Calculated properties

According to HSE06, NbCr2Se5S [Cm, #8] (+0.5% uniaxial strain along [010]) has a theoretical bandgap of 0.00 eV. At the HISS level, TiS2 [P42/mnm, #136] (at 2 GPa) shows a lowest Γ-point phonon frequency excluding acoustic modes (imaginary reported as negative) of 32.75 cm⁻¹. At the r2SCAN level, ordered Ti2In0.5Ga0.5N [P-6m2, #187] shows a maximum ρλ over the transport axes of 23.6 ×10⁻¹⁶ Ω m². According to r2SCAN, Ca12HfTi11(BO3)24 [P-1, #2] has a formation energy from the elements of -3.06 eV atom⁻¹.